Calculated properties

At the r2SCAN+U level, cubic YMn3Al4O12 (yttrium manganese aluminum oxide) [Im-3] shows a magnetic moment of 0.00 μB/formula unit. At the HSEsol level, monoclinic Mg31BeSe31S [Cm] shows a magnetic moment of 0.00 μB/formula unit. According to r2SCAN+U, triclinic Ba3La2Fe3O12 (barium lanthanum iron oxide) [P1] (remark: the magnetic order is undecided) has a magnetic moment of 6.0 μB/formula unit. At the r2SCAN level, orthorhombic Ca2UF7 (calcium uranium fluoride) [Immm] (remark: the magnetic order is undecided) shows a magnetic moment of 3.0 μB/formula unit. At the r2SCAN+rVV10 level, monoclinic CsBa6Ru2Ir3O18 [C2/m] shows a magnetic moment of 2.00 μB/formula unit. At the LAK level, tetragonal CaSiP2 [I-42d] shows a magnetic moment of 0.00 μB/formula unit. At the LDA level, NaOsO3 [Pnma] shows a magnetic moment of 0.00 μB/formula unit. At the HSE06 level, trigonal Ti4CuNiAl6 intermetallic [P-3m1] (remark: another spin order may be lower) shows a magnetic moment of 4.62 μB/formula unit. According to r2SCAN, orthorhombic Cu2AlBS4 [Pmn21] has a magnetic moment of 0.00 μB/formula unit. According to r2SCAN+rVV10, Cu2RuO5 [P4mm] has a magnetic moment of 0.00 μB/formula unit. According to r2SCAN, tetragonal TiMo7 intermetallic [P4/mmm] has a magnetic moment of 0.00 μB/formula unit. At the rev-vdW-DF2 level, monoclinic Pt4Br7F9 [Pm] shows a magnetic moment of 0.00 μB/formula unit. At the r2SCAN level, eta-TiNi3 [P63/mmc] shows a magnetic moment of 0.00 μB/formula unit. At the r2SCAN level, orthorhombic ZrFe6Ga6 intermetallic [Immm] shows a magnetic moment of 13.93 μB/formula unit. At the r2SCAN+rVV10 level, orthorhombic Cu3CdSbS5 [C222] shows a magnetic moment of 0.00 μB/formula unit. According to r2SCAN+U, monoclinic LiFe3O5 (lithium iron oxide) [P21] has a magnetic moment of 0.00 μB/formula unit. At the r2SCAN+U level, tetragonal Rb2NpO4 (rubidium neptunium oxide) [I4/mmm] shows a magnetic moment of 0.00 μB/formula unit. According to PBEsol, orthorhombic Ba2BiSb2 (barium bismuth antimonide) [Immm] has a magnetic moment of 0.00 μB/formula unit. At the r2SCAN level, monoclinic Pa2ClF8 [C2/m] shows a magnetic moment of 1.00 μB/formula unit. At the r2SCAN level, Co2FeGa [Fm-3m] shows a magnetic moment of 5.2 μB/formula unit. At the PBEsol level, Na2MnCoAs2 [P-4m2] (remark: doubtful; another spin order may be lower) shows a magnetic moment of 1.44 μB/formula unit. At the r2SCAN level, tetragonal MgTi4Pt5 intermetallic [P4/mmm] shows a magnetic moment of 0.00 μB/formula unit. According to r2SCAN, Ti3Ge3Sb2S [Cmme] has a magnetic moment of 0.00 μB/formula unit. At the r2SCAN level, monoclinic La3Sn2Si (lanthanum tin silicide) [C2/c] (remark: the magnetic order is undecided) shows a magnetic moment of 0.38 μB/formula unit.